Calculations on Mn2FeCo in I-4m2 with SevenNet-0 (machine-learned potential) yield an elastic stiffness constant C44 of 127.0 GPa, a Hill-averaged Poisson ratio of 0.338, a longitudinal wave speed c_L in a polycrystal of 5.738 km s⁻¹, a v_t (polycrystal) of 2.840 km s⁻¹ and an elastic-constant Debye temperature T_D of 431.2 K.
Calculations on K2ZnBr4 in P21 with r²SCAN+rVV10 yield a Bader volume averaged over K sites of 21.9 Å3, a Bader volume averaged over Zn sites of 13.4 Å3 and a Bader volume averaged over Br sites of 41.6 Å3.